Simulation summary

Q: What does GGA-PBE give for GeSi₂Sb₄ in P2₁/m, #11?
A: The unit cell volume (Z = 2) is 472.8 Å³.

Task: estimate the r2SCAN meta-GGA result for MoCoN₂ in P6₃/mmc, #194.
Answer: unit cell volume (8 atoms) 76.32 Å³ and volume per atom 9.540 Å³

Q: What does AM05 give for åkermanite (MgCa₂Si₂O₇)?
A: The unit cell volume (24 atoms) is 307.7 Å³ and the volume per atom is 12.82 Å³.

Task: estimate the r2SCAN meta-GGA result for Zn₄PdCa₂Si₃ in P4̄m2, #115.
Answer: unit cell volume 177.5 Å³ and number of formula units Z 1

Q: What does r2SCAN+SOC give for CuIrMg₄Ge₂ in P6̄m2, #187?
A: The unit cell volume (8 atoms) is 137.9 Å³.

Q: What does r2SCAN meta-GGA give for Hf2WAl3 in R-3m?
A: The unit cell volume (hexagonal axes) is 313.6 Å³, the number of formula units Z is 3 and the volume per atom is 17.42 Å³.

Task: estimate the PBEsol+SOC result for AlMoGe in I4mm, #107.
Answer: unit cell volume 89.26 Å³, number of formula units Z 2 and volume per atom 14.88 Å³

Q: What does HSE06 hybrid DFT give for Ga₁₈AuLa₅Ca₆O₆S₃₆ in P1, #1?
A: The unit cell volume (72 atoms) is 1597 Å³.

Task: estimate the GGA-PBE result for BiZr in P6₃/mmc, #194.
Answer: unit cell volume (Z = 2) 110.5 Å³

Task: estimate the r2SCAN meta-GGA result for BiNaK₂Br₆ in P2₁/c, #14.
Answer: unit cell volume 677.0 Å³ and number of formula units Z 2

Q: What does r2SCAN meta-GGA give for KBe2H5 in P6mm?
A: The unit cell volume is 85.20 Å³ and the number of formula units Z is 1.

Q: What does SOGGA give for Ag2SbOF5 in Imm2?
A: The unit cell volume (Z = 2) is 336.1 Å³.